Calculations on MgNiRuSi [F-43m] with r2SCAN yield a conventional cell volume of 198.9 Å³, a number of formula units Z of 4 and a volume per atom of 12.43 Å³.
With LDA, we obtain for Mg2CaI6 [C2/m, no. 12] a conventional cell volume of 613.4 Å³, a number of atoms in the cell of 18 and a volume per atom of 34.08 Å³.
With PBEsol, we obtain for OsGe2 [C2/m, no. 12] a conventional cell volume (Z = 4) of 186.2 Å³.
With PBE, we obtain for Ce4Rh3 [I-43d, no. 220] a conventional cell volume (28 atoms) of 660.0 Å³.